Computed values

Task: estimate the r2SCAN shifted to the HSE06 gap result for BaCu₄SeS₂ in No. 123.
Answer: ordinary refractive index at 589 nm 3.29 and RI at 589 nm (along c) 3.86

Task: estimate the r2SCAN shifted to the HSE06 gap result for chalcopyrite CuBSe₂ in No. 122.
Answer: ordinary refractive index at 589 nm 3.08 and RI at 589 nm (along c) 3.06

Task: estimate the r2SCAN+U shifted to the HSE06 gap result for trirutile nickel tantalate.
Answer: ordinary refractive index at 589 nm 2.22 and RI at 589 nm (along c) 2.31

Task: estimate the r2SCAN+rVV10 shifted to the HSE06 gap result for C₁₁H₁₉NO in No. 4.
Answer: refractive index at 589 nm in a direction 22° from the a axis 1.62, b-axis refractive index at 589 nm 1.66 and n (λ = 589 nm, E at 30° to c) 1.77

Task: estimate the r2SCAN shifted to the HSE06 gap result for TlSr₂ScO₅ in No. 46.
Answer: refractive index n along [100] at λ = 589 nm 2.22, b-axis refractive index at 589 nm 2.06 and RI at 589 nm (along c) 2.05

Task: estimate the r2SCAN shifted to the HSE06 gap result for Ac₃Pa₂N₅S₂ in No. 139.
Answer: ordinary refractive index at 589 nm 2.77 and RI at 589 nm (along c) 2.70

Task: estimate the r2SCAN+rVV10 shifted to the HSE06 gap result for C₁₅H₁₈N₄O₂ in No. 2.
Answer: n (λ = 589 nm, E at 22° to c) 1.68, refractive index at 589 nm in a direction 59° from the b axis 1.81 and refractive index at 589 nm in a direction 31° from the b axis 1.82

Task: estimate the r2SCAN+rVV10 shifted to the HSE06 gap result for LiCdTeI in No. 160.
Answer: ordinary refractive index at 589 nm 2.54 and RI at 589 nm (along c) 2.24

Task: estimate the r2SCAN shifted to the HSE06 gap result for K₂AgF₅ in No. 15.
Answer: refractive index at 589 nm nearly normal to the bc plane 1.66, principal refractive index at 589 nm approximately along b* 1.66 and RI at 589 nm (along c) 3.00

Q: What does r2SCAN+rVV10 shifted to the HSE06 gap give for TlPdH₂Cl₈ in No. 2?
A: The refractive index at 589 nm in a direction 31° from the a axis is 2.07, the refractive index at 589 nm in a direction 28° from the b axis is 2.13 and the refractive index at 589 nm normal to the ab plane is 2.61.

Q: What does r2SCAN shifted to the HSE06 gap give for Ca₂Ga₂O₅ in No. 46?
A: The refractive index n along [100] at λ = 589 nm is 1.89, the b-axis refractive index at 589 nm is 1.87 and the RI at 589 nm (along c) is 1.86.

Task: estimate the r2SCAN shifted to the HSE06 gap result for K₂LiGa₃F₁₂ in No. 166.
Answer: ordinary refractive index at 589 nm 1.39 and RI at 589 nm (along c) 1.40

Task: estimate the r2SCAN+rVV10 shifted to the HSE06 gap result for Na3LuBr6 in P-31c.
Answer: ordinary refractive index at 589 nm 1.79 and RI at 589 nm (along c) 1.80

Q: What does r2SCAN+rVV10 shifted to the HSE06 gap give for Ga₂TeSeS in No. 9?
A: The refractive index at 589 nm in a direction 23° from the a axis is 2.92, the b-axis refractive index at 589 nm is 3.18 and the n (λ = 589 nm, E at 53° to c) is 3.17.

Task: estimate the r2SCAN shifted to the HSE06 gap + SOC result for aravaipaite (Pb₃AlF₉·H₂O) in No. 2.
Answer: n (λ = 589 nm, E at 28° to c) 1.76, refractive index at 589 nm in a direction 15° from the a axis 1.76 and refractive index at 589 nm in a direction 14° from the b axis 1.77

Q: What does r2SCAN shifted to the HSE06 gap give for Hf₃Pt₄Bi₂Sb₂ in No. 121?
A: The ordinary refractive index at 589 nm is 4.91 and the RI at 589 nm (along c) is 5.20.

Task: estimate the r2SCAN+rVV10 shifted to the HSE06 gap result for Gd₂Cl₅ in No. 11.
Answer: refractive index at 589 nm in a direction 18° from the a axis 1.99, n (λ = 589 nm, E at 17° to c) 2.30 and b-axis refractive index at 589 nm 3.01

Task: estimate the r2SCAN+rVV10 shifted to the HSE06 gap result for C₆H₄AgN₃O₃ in No. 14.
Answer: refractive index at 589 nm in a direction 10° from the a axis 1.71, refractive index at 589 nm for light polarized nearly perpendicular to the ab plane 1.86 and b-axis refractive index at 589 nm 1.96

Task: estimate the r2SCAN shifted to the HSE06 gap result for InSe₂O₅F in No. 20.
Answer: refractive index n along [100] at λ = 589 nm 1.86, b-axis refractive index at 589 nm 1.88 and RI at 589 nm (along c) 1.90

Task: estimate the r2SCAN shifted to the HSE06 gap result for stannite-type Cu₂CoSiS₄.
Answer: ordinary refractive index at 589 nm 2.98 and RI at 589 nm (along c) 3.08

Task: estimate the r2SCAN+U shifted to the HSE06 gap result for Na₂CeNpCl₈ in No. 2.
Answer: refractive index at 589 nm in a direction 39° from the a axis 1.63, refractive index at 589 nm in a direction 48° from the b axis 1.69 and n (λ = 589 nm, E at 26° to c) 1.71

Q: What does r2SCAN+rVV10 shifted to the HSE06 gap give for Cs3Tb2YSe6 in C2/m?
A: The refractive index at 589 nm normal to the ab plane is 2.36, the refractive index n along [100] at λ = 589 nm is 2.45 and the b-axis refractive index at 589 nm is 2.45.

Task: estimate the r2SCAN+rVV10 shifted to the HSE06 gap result for C22H26Cl2N6Pd in P-1.
Answer: refractive index at 589 nm in a direction 33° from the a axis 1.64, n (λ = 589 nm, E at 17° to c) 1.89 and refractive index at 589 nm in a direction 34° from the b axis 1.99

Task: estimate the r2SCAN shifted to the HSE06 gap result for Fr₃Lu(PO₄)₂ in No. 164.
Answer: ordinary refractive index at 589 nm 1.76 and RI at 589 nm (along c) 1.73